How well do first-principles methods describe Ba3(AsO4)2 (R-3m)?

Density: calculated: r2SCANh 5.61 g/cm³; HSE06 5.55 g/cm³; r2SCAN+rVV10 5.67 g/cm³; r²SCAN 5.57 g/cm³; GGA-PBEsol 5.671 g/cm³ | expt.: 5.612 g/cm³ (trigonal); 5.6 g/cm³ (trigonal)
Lattice constant c: calculated: GGA-PBEsol 21.14 Å; HSE06 21.22 Å; r²SCAN 21.29 Å | expt.: 21.204 Å (trigonal)
Heat capacity at 300 K: calculated: r2SCAN, quasi-harmonic to first order, at constant pressure, with the electrons' part, if any 261.3 J/(K mol Ba3(AsO4)2); r²SCAN 261.3 J/(K mol Ba3(AsO4)2) | expt.: 257.21 J/(mol K) (heat capacity, 298.15 K)